Compound	Symmetry	Method	Result
As2Ba5OPt	#36	r2SCAN+rVV10	⟨V_Bader⟩(Ba) 28.8 Å³; ⟨V_Bader⟩(Pt) 39.0 Å³; ⟨V_Bader⟩(As) 44.1 Å³; ⟨V_Bader⟩(O) 18.1 Å³
calcium manganese oxide Ca6MnO8	#225	r2SCAN+U	electron effective mass m* 1.50 m_0
C2OTa3	#12	DFT-r2SCAN	transport spin polarization (negative if minority spins dominate) 0.00 %; smallest unscreened plasma frequency for any polarisation direction 2.93 eV; maximum plasma frequency over all directions 5.85 eV; resistivity × mean free path (ρλ) 14.2 10⁻¹⁶ Ω m²; resistivity times electron mean free path along the axis where the product is smallest 9.6 10⁻¹⁶ Ω m²; resistivity–mean free path product along the least favorable axis 30.0 10⁻¹⁶ Ω m²
silver tin telluride Ag3SnTe4	#31	r2SCAN+rVV10	Ag 4d electron count per atom (filled states) 9.8; occupied Ag 4d band center relative to the Fermi level -3.99 eV; Sn 5s electron count per atom (filled states) 1.4; occupied Sn 5s band center relative to the Fermi level -7.96 eV; Sn 5p electron count per atom (filled states) 2.2; Te 5s electron count per atom (filled states) 1.8